DFT results

Calculations on Br1 In1 Se1 (Pmn21) with HSE06 hybrid DFT yield a calculated least direct gap of 2.52 eV.

With r2SCAN+U, we obtain for Cr2 O7 V1 (P1) a calculated least direct gap of 1.34 eV.

With HSE06 hybrid DFT, we obtain for K2AuRhCl6 (Fm-3m) a calculated least direct gap of 1.70 eV.

Calculations on Ca2 Li5 N7 Zr3 (R3m) with HSE06 hybrid DFT yield a calculated least direct gap of 2.46 eV.

With HSE06 hybrid DFT, we obtain for Cd1 F4 Pb1 (P4/mmm) a calculated least direct gap of 5.25 eV.

With r2SCANh, we obtain for Ba1 Bi1 Cs1 O4 (I4mm) a calculated least direct gap of 2.71 eV, a density of 7.01 g/cm³ and an energy above competing phases of 8 meV/atom.

With HSE06 hybrid DFT, we obtain for Cu1 K1 S2 Te1 Th1 (Cmcm) a calculated least direct gap of 2.11 eV.

With HSE06 hybrid DFT, we obtain for F2 Nb2 O6 Zr1 (Cm) a calculated least direct gap of 3.33 eV.

Calculations on C2 K2 Pt1 (P63/mmc) with r2SCAN meta-GGA yield a calculated least direct gap of 1.09 eV.

With r2SCANh, we obtain for La4Ti3O9S3 (P4/nmm) a calculated least direct gap of 1.72 eV, a density of 5.13 g/cm³ and an energy above competing phases of 50 meV/atom.

Calculations on Se4 Sn1 Tl2 Zn1 (I-4) with HSEsol yield a calculated least direct gap of 2.39 eV, a density of 6.55 g/cm³ and an energy above competing phases of 44 meV/atom.

Calculations on Au1 Sb1 Sr2 (Fm-3m) with HSE06 hybrid DFT yield a calculated least direct gap of 0.96 eV, a density of 6.64 g/cm³ and an energy above competing phases of 16 meV/atom.

Calculations on Ge1 Se3 Tl2 (P-1) with HSEsol yield a calculated least direct gap of 1.78 eV, a density of 6.88 g/cm³ and an energy above competing phases of -3 meV/atom. In the lab, it shows a band gap of 1.7 eV (triclinic) and a density of 6.81 g/cm³ (triclinic, X-ray density).

With HSE06 hybrid DFT, we obtain for Al2 Cd2 Te5 (P1) a calculated least direct gap of 2.36 eV.

With HSE06 hybrid DFT, we obtain for O7 Te3 (C2) a calculated least direct gap of 3.90 eV.

Calculations on Zn(OCN)2 (C2/m) with r2SCAN+rVV10 yield a calculated least direct gap of 4.77 eV.

Calculations on I4 Ta1 (C2/m) with HSE06 hybrid DFT yield a calculated least direct gap of 1.18 eV and a calculated band gap with spin-orbit coupling of 0.93 eV.

With HSE06 hybrid DFT, we obtain for F2 O1 P2 Si1 (P1) a calculated least direct gap of 1.54 eV.

With HSE06 hybrid DFT, we obtain for C1 O3 Pb1 (R3m) a calculated least direct gap of 4.95 eV. In experiments on C1 O3 Pb1 (Pnma), the band gap is 4.4 eV.

Calculations on Au1 Cs5 I2 Se1 (P4/nmm) with HSE06 hybrid DFT yield a calculated least direct gap of 2.34 eV.

Calculations on Ag1 Au1 S1 (C2/m) with HSE06 hybrid DFT yield a calculated least direct gap of 1.40 eV and a calculated band gap with spin-orbit coupling of 1.30 eV.

Calculations on MgPtTe2Br2 (P-3m1) with HSE06 hybrid DFT yield a calculated least direct gap of 1.63 eV.

With HSE06 hybrid DFT, we obtain for Mg1 O6 Sn2 W1 (R3) a calculated least direct gap of 2.71 eV.

Calculations on Mn8 Na11 O4 P9 (P2) with r2SCAN meta-GGA yield a calculated least direct gap of 0.63 eV.

Calculations on Cs2SiS3 (C2/m) with HSEsol yield a calculated least direct gap of 4.05 eV, a density of 3.32 g/cm³ and an energy above competing phases of -43 meV/atom.

With r2SCAN meta-GGA, we obtain for Al1 F6 In1 (R-3) a calculated least direct gap of 6.31 eV.

With HSE06 hybrid DFT, we obtain for anatase-type SnO2 a calculated least direct gap of 3.86 eV. Experiment gives SnO2 (P42/mnm) a band gap of 3.6 eV (bulk).

With HSE06 hybrid DFT, we obtain for Li5 O4 Sc1 (P2/m) a calculated least direct gap of 5.72 eV.

Calculations on Sb2 Se5 Sn2 (P-3m1) with r2SCAN+rVV10 yield a calculated least direct gap of 0.28 eV.

Calculations on SiB2O5 (Cc) with GGA-PBE yield a calculated least direct gap of 6.12 eV.

With HSE06 hybrid DFT, we obtain for Ca1 N6 (C2/m) a calculated least direct gap of 5.55 eV.

With HSE06 hybrid DFT, we obtain for Ag1 Bi1 Cd1 Se3 (Cmcm) a calculated least direct gap of 0.42 eV.